DFT results

YScAuAg (F-43m, no. 216), (110) surface plane, 4.9 Å film; HSE06; E_vac − EF: 3.4 eV
K3(CO3)F (R-3c, no. 167), H interstitial; HSE06; E(-/+) - E_VBM: 3.35 eV; E_CBM - E(-/+): 2.52 eV
Sn3GeSe8 (C2); PBEsol; VRH shear modulus G: 7.99 GPa; VRH Young's modulus: 20.12 GPa; maximum phonon frequency at Γ (simulation cell): 281.8 1/cm; excess enthalpy over a mechanical mixture of I-42d GeSe2 and I-42d SnSe2: 0.515 meV/atom; ν (Hill average): 0.259; vL (polycrystal): 2.224 km s⁻¹
Li2WO3(TeO3) (P2_1/c, no. 14); r²SCAN; hole Fröhlich parameter αh: 4.04; stabilisation energy of the hole polaron: 260 meV; average energy of the polar longitudinal-optic modes: 61 meV
C12H12CuN2O6 (Cc, no. 9); r2SCAN+rVV10; per-atom electron population of the occupied N(2p) states: 3.6; occupied N 2p band centre relative to the VBM: -5.23 eV; per-atom electron population of the occupied H(1s) states: 0.6; occupied H 1s band centre relative to the VBM: -6.49 eV; per-atom electron population of the occupied Cu(3d) states: 9.3; occupied Cu 3d band centre relative to the VBM: -2.01 eV
LiNbO3-type ZnTiO3 (R3c), element: Zn; r2SCAN+U, harmonic; r2SCAN+U rms vibrational amplitude of Zn per Cartesian direction at 298 K: 0.083 Å
Ge8Se7S (P-1, no. 2), substitutional Ga impurity at the Ge site, site 2i at 0.35 0.46 0.12; r2SCAN+rVV10 with HSE06 band edges; number of unpaired electrons in the +1 charge state: 0.00; number of unpaired electrons in the 0 charge state: 1; number of unpaired electrons in the -1 charge state: 0.00
Sr8Sn2Ge (C2/m, no. 12), Mössbauer signal from 119Sn nuclei; r²SCAN; isomeric shift of Sn referred to CaSnO3 or SnO2: 1.88 mm/s
BaCaMoF7 (P2_1/c, no. 14); r2SCAN+U shifted to the HSE06 gap; RI (long-wavelength limit): 1.58; ion-clamped dielectric constant: 2.49; RI at 589 nm: 1.59; Δn (long-wavelength limit): 0.016; refractive-index anisotropy at 589 nm: 0.017; Abbe number Vd: 65
ZnxCd1−xS (x = 0.625)–Ge heterointerface on a (110) Ge substrate; HSE06 with spin–orbit coupling (remark: this method failed a lab check: barrier for electrons); electron barrier from Zn0.625Cd0.375S into Ge: 0.168 eV
Ti4Mo (R-3m, no. 166); HSE06 (remark: doubtful: it includes the strain energy of another functional's geometry); enthalpy of formation: 0.0 eV per atom
CsSn2Br5 (I4/mcm), -1.5% uniaxial strain along [110]; r²SCAN (remark: doubtful); harmonic mean of the directional hole effective masses: 1.883 m₀